Calculated properties

[r2SCAN] hR3-calcium disilicide: density of states within about 0.2 eV of the Fermi energy = 0.189 states/eV per atom, Fermi velocity averaged over the Fermi surface = 4.019 10⁵ m/s
[PBE] Re3S4Br (space group P-1): density = 6.36 g/cm³, ΔE vs. competing phases = 20 meV/atom, cohesive energy (E_coh) = 5.21 eV per atom